Calculated properties

compound; symmetry; functional; result
GaSc₂N₃; Amm2; PET-MAD-S 1.6 (machine-learned potential); "unit cell volume 302.0 Å³; number of formula units Z 4"
LiPtIn₂; Fm3̄m; r2SCAN+rVV10; "unit cell volume 278.1 Å³; number of formula units Z 4"
FeTa₂O₆; P4₂/mnm; r2SCAN+U; "unit cell volume (Z = 2) 209.3 Å³; volume per atom 11.63 Å³"
AgMnPdO₄; Imma; r2SCAN+U; "unit cell volume 339.6 Å³; number of formula units Z 4; volume per atom 12.13 Å³"